a hydrogen-like model (on r2SCAN+rVV10's band mass) gives a substitutional Br impurity at the S site (Br_S) in ordered Y2Te0.5S2.5 (C2) (remark: a hydrogen-like estimate) a Br's donor level below the conduction-band bottom, by HSE06 of 0.05 eV and a defect's deepest level by HSE06, from the nearer band edge of 0.05 eV.